Computed values

C12H18Br4 (Cc), H vacancy, site 4a at 0.39 0.4 0.06, in equilibrium with the phases into which the crystal would decompose by r²SCAN+rVV10 with HSE06 band edges (remark: further charges may be stable) => formation energy with Fermi level in mid gap 1.14 eV
Ba3P6O6N8 (P-3, trigonal), Ba vacancy defect (Vac_Ba), site 1a at 0 0 0, in equilibrium with the phases into which the crystal would decompose by r²SCAN with HSE06 band edges (remark: further charges may be stable) => formation energy with Fermi level in mid gap 1.53 eV
BeSnAsP (I212121, orthorhombic), Sn-on-Be antisite (Sn_Be), in the growth that favours it most by r²SCAN with HSE06 band edges (remark: further charges may be stable) => formation energy with Fermi level in mid gap 1.39 eV
Ca3MgO4 (Cmmm), Ca on Mg's site, in the growth that favours it most by r²SCAN with HSE06 band edges (remark: Its formation energy is below zero at every Fermi level, so either the crystal takes up this defect in bulk, or a competing phase that would limit it isn't listed) => formation energy with Fermi level in mid gap -0.48 eV
C11H10O3 (P21, monoclinic), N-for-O substitution (N_O), site 2a at 0.21 1.0 0.91, in equilibrium with the phases into which the crystal would decompose by r²SCAN+rVV10 with HSE06 band edges => formation energy with Fermi level in mid gap 2.03 eV
CdAlSbS (R3m, rhombohedral), F-for-S substitution (F_S), in the growth that favours it most by r²SCAN+rVV10 with HSE06 band edges => formation energy with Fermi level in mid gap 1.71 eV
MgInAlTe4 (I-4), Zn on In's site, in the growth that favours it most by r²SCAN+rVV10 with HSE06 band edges (remark: further charges may be stable) => formation energy with Fermi level in mid gap 0.38 eV
ZnAlSbTe (R3m, rhombohedral), Sb vacancy defect (Vac_Sb), in the growth that favours it most by r²SCAN+rVV10 with HSE06 band edges (remark: further charges may be stable) => formation energy with Fermi level in mid gap 2.91 eV